Ac4N2S3 (C2/m) by r2SCAN => net magnetic moment 0.0 μB per atom